First-principles data

the Bethe-Salpeter equation (on r2SCAN's bands) run on Cl6 Rb2 S1 (Fm3̄m), gap: G0W0 finished: Eb^BSE (lowest singlet exciton) = 0.797 eV, energy of the first bright exciton relative to the lowest singlet = 30 meV, total oscillator strength of the lowest bright exciton = 0.24 per nm³, first bright exciton's oscillator strength in its most strongly absorbed polarisation = 0.2 per nm³, energy of the lowest singlet exciton relative to the lowest triplet = 1006.6 meV
the Bethe-Salpeter equation (on r2SCAN's bands) run on F5 Hg3 O1 Ta1 (P1) finished: Eb^BSE (lowest singlet exciton) = 0.502 eV, splitting between the lowest singlet and the lowest bright exciton = 0.000 meV, energy of the first non-dark singlet exciton relative to the lowest singlet = 0.000 meV, energy of the lowest singlet exciton relative to the lowest triplet = 785.6 meV
the Bethe-Salpeter equation (on r2SCAN's bands) run on Sr2PbO3 (Cm) finished: Eb^BSE (lowest singlet exciton) = 0.525 eV, splitting between the lowest singlet and the lowest bright exciton = 0.000 meV, total oscillator strength of the lowest bright exciton = 1.31 per nm³, first bright exciton's oscillator strength in its most strongly absorbed polarisation = 3.9 per nm³, energy of the lowest singlet exciton relative to the lowest triplet = 224.8 meV
the Bethe-Salpeter equation (on r2SCAN's bands) run on Sn2(BO3)Cl (P321), gap: G0W0 finished: Eb^BSE (lowest singlet exciton) = 0.455 eV, splitting between the lowest singlet and the lowest bright exciton = 0.000 meV, total oscillator strength of the lowest bright exciton = 5.12 per nm³, first bright exciton's oscillator strength in its most strongly absorbed polarisation = 7.7 per nm³, energy of the lowest singlet exciton relative to the lowest triplet = 403.2 meV
the Bethe-Salpeter equation (on r2SCAN's bands) run on WOCl₄ (tungsten(VI) oxytetrachloride) (I4) finished: Eb^BSE (lowest singlet exciton) = 1.319 eV, splitting between the lowest singlet and the lowest bright exciton = 195 meV, total oscillator strength of the lowest bright exciton = 1.99 per nm³, first bright exciton's oscillator strength in its most strongly absorbed polarisation = 3.0 per nm³, energy of the lowest singlet exciton relative to the lowest triplet = 844.1 meV
the Bethe-Salpeter equation (on r2SCAN's bands) run on Li2CuVO4 (I-42m) finished: Eb^BSE (lowest singlet exciton) = 0.621 eV, splitting between the lowest singlet and the lowest bright exciton = 113 meV, total oscillator strength of the lowest bright exciton = 0.58 per nm³, energy of the lowest singlet exciton relative to the lowest triplet = 37.9 meV
the Bethe-Salpeter equation (on r2SCAN's bands) run on Cl3 Rb1 (Pnma) finished: Eb^BSE (lowest singlet exciton) = 2.570 eV, splitting between the lowest singlet and the lowest bright exciton = 1646 meV, energy of the first non-dark singlet exciton relative to the lowest singlet = 921 meV, total oscillator strength of the lowest bright exciton = 0.15 per nm³, first bright exciton's oscillator strength in its most strongly absorbed polarisation = 0.4 per nm³, energy of the lowest singlet exciton relative to the lowest triplet = 663.2 meV
the Bethe-Salpeter equation (on r2SCAN's bands) run on MgTe2O5 (P42/nbc) finished: Eb^BSE (lowest singlet exciton) = 0.557 eV
the Bethe-Salpeter equation (on r2SCAN's bands) run on F3 Ga1 H4 N1 (Fm3̄m) finished: Eb^BSE (lowest singlet exciton) = 1.242 eV, splitting between the lowest singlet and the lowest bright exciton = 0.000 meV, total oscillator strength of the lowest bright exciton = 9.87 per nm³, first bright exciton's oscillator strength in its most strongly absorbed polarisation = 9.9 per nm³, exchange splitting between the lowest singlet and triplet excitons = 1568.7 meV
the Bethe-Salpeter equation (on r2SCAN's bands) run on Au1 Cs2 Nb1 S4 (P2₁/m) finished: Eb^BSE (lowest singlet exciton) = 0.859 eV, splitting between the lowest singlet and the lowest bright exciton = 200 meV, total oscillator strength of the lowest bright exciton = 0.40 per nm³, first bright exciton's oscillator strength in its most strongly absorbed polarisation = 1.2 per nm³, energy of the lowest singlet exciton relative to the lowest triplet = 132.3 meV
the Bethe-Salpeter equation (on r2SCAN's bands) run on PbCl2-type tin(II) chloride finished: Eb^BSE (lowest singlet exciton) = 0.519 eV, splitting between the lowest singlet and the lowest bright exciton = 106 meV, total oscillator strength of the lowest bright exciton = 1.24 per nm³, energy of the lowest singlet exciton relative to the lowest triplet = 395.6 meV
the Bethe-Salpeter equation (on r2SCAN's bands) run on K₂O (potassium monoxide) (P6̄2m) finished: Eb^BSE (lowest singlet exciton) = 0.569 eV, splitting between the lowest singlet and the lowest bright exciton = 0.000 meV, total oscillator strength of the lowest bright exciton = 0.42 per nm³, first bright exciton's oscillator strength in its most strongly absorbed polarisation = 1.3 per nm³